{"formula": "CoPt3Ge2Si2", "sg": "Pm", "xc": "MACE-MPA-0 (machine-learned potential)", "conventional cell volume (8 atoms) [Å³]": 120.6}
{"formula": "YAlF6", "sg": "Fm-3m", "xc": "BLYP", "conventional cell volume [Å³]": 525.3, "number of formula units Z": 4, "volume per atom [Å³]": 16.42}
{"formula": "Ag4Ge2Te5", "sg": "R-3m", "xc": "r2SCAN+rVV10", "conventional cell volume (hexagonal axes, 33 atoms) [Å³]": 889.4}
{"formula": "NiAlO3", "sg": "R-3", "xc": "PBEsol", "conventional cell volume (hexagonal axes, Z = 6) [Å³]": 263.1}
{"formula": "InAl2GaO6", "sg": "R3", "xc": "MACE-MPA-0 (machine-learned potential)", "conventional cell volume (hexagonal axes) [Å³]": 299.2, "number of formula units Z": 3}
{"formula": "AlB2N3", "sg": "Amm2", "xc": "LDA", "conventional cell volume (24 atoms) [Å³]": 227.2}
{"formula": "CsCu(OH)3", "sg": "Cmcm", "xc": "r2SCAN", "conventional cell volume [Å³]": 432.0, "number of atoms in the cell": 32, "volume per atom [Å³]": 13.50}
{"formula": "CsPbTlBr6", "sg": "P312", "xc": "PBEsol", "conventional cell volume (Z = 1) [Å³]": 380.9}
{"formula": "Th3P4-type La3Se4", "xc": "RPBE", "conventional cell volume (28 atoms) [Å³]": 776.7}
{"formula": "Ba4AsSe2", "sg": "Cmcm", "xc": "r2SCAN+rVV10", "conventional cell volume (28 atoms) [Å³]": 1087}
{"formula": "Ba3CrS5", "sg": "P63/mcm", "xc": "r2SCAN", "conventional cell volume (Z = 2) [Å³]": 449.3}
{"formula": "ScCuSeTe", "sg": "R-3m", "xc": "MACE-MPA-0 (machine-learned potential)", "conventional cell volume (hexagonal axes, 24 atoms) [Å³]": 599.7}
{"formula": "Ca3InV4(PO4)8", "sg": "Cm", "xc": "r2SCAN+U", "conventional cell volume [Å³]": 1130, "number of atoms in the cell": 96}
{"formula": "Hf3SnSe6Te2", "sg": "Cm", "xc": "rVV10", "conventional cell volume [Å³]": 670.3, "number of formula units Z": 2, "volume per atom [Å³]": 27.93}
{"formula": "SrFe3Ge", "sg": "P4/nmm", "xc": "PBE", "conventional cell volume [Å³]": 176.0, "number of formula units Z": 2}
{"formula": "SbNbH8", "sg": "C2/m", "xc": "PBE+D3(BJ)", "conventional cell volume (20 atoms) [Å³]": 150.9}
{"formula": "SrCa2MoO6", "sg": "P-1", "xc": "r2SCANh", "conventional cell volume [Å³]": 288.2, "number of formula units Z": 2}
{"formula": "MgGeF6", "sg": "Fm-3m", "xc": "SOGGA", "conventional cell volume [Å³]": 431.1, "number of formula units Z": 4}
{"formula": "Sc6Ag2Ga3Sn", "sg": "I4mm", "xc": "HSE06", "conventional cell volume [Å³]": 478.6, "number of atoms in the cell": 24}
{"formula": "magnesia", "xc": "PBE0", "conventional cell volume (8 atoms) [Å³]": 74.24}
{"formula": "Ca2Mn4PbGe3", "sg": "Amm2", "xc": "PBEsol", "conventional cell volume (Z = 2) [Å³]": 359.8}
{"formula": "Ge4Sn2S4TeSe", "sg": "Cm", "xc": "HSEsol", "conventional cell volume (24 atoms) [Å³]": 547.6, "volume per atom [Å³]": 22.82}
{"formula": "TaV4Mo3", "sg": "P4/mmm", "xc": "PET-OMat-S (machine-learned potential)", "conventional cell volume (8 atoms) [Å³]": 118.4, "volume per atom [Å³]": 14.80}
{"formula": "CsBi2CuBr8", "sg": "P-1", "xc": "r2SCAN+rVV10", "conventional cell volume [Å³]": 440.0, "number of atoms in the cell": 12}
{"formula": "SrCaCu2Sb4", "sg": "P4mm", "xc": "r2SCAN+rVV10", "conventional cell volume [Å³]": 197.8, "number of formula units Z": 1}
{"formula": "BaSr5SSe3Te2", "sg": "Cm", "xc": "r2SCAN", "conventional cell volume (24 atoms) [Å³]": 803.4, "volume per atom [Å³]": 33.48}
{"formula": "fcc titanium", "xc": "LDA", "conventional cell volume [Å³]": 63.85, "number of atoms in the cell": 4, "volume per atom [Å³]": 15.96}
{"formula": "1T-hafnium diselenide", "xc": "PBE+D3(BJ)", "conventional cell volume [Å³]": 72.63, "number of atoms in the cell": 3}
{"formula": "Mg4ZnS5", "sg": "R3m", "xc": "PBEsol", "conventional cell volume (hexagonal axes, 30 atoms) [Å³]": 655.1, "volume per atom [Å³]": 21.84}
{"formula": "LiIrP", "sg": "P4/nmm", "xc": "r2SCAN+rVV10", "conventional cell volume [Å³]": 89.70, "number of formula units Z": 2}
{"formula": "RuIrPtNi", "sg": "Pmmm", "xc": "PBEsol", "conventional cell volume (Z = 1) [Å³]": 53.18}
{"formula": "Na2MoBr6", "sg": "R-3", "xc": "rVV10", "conventional cell volume (hexagonal axes, 27 atoms) [Å³]": 768.1}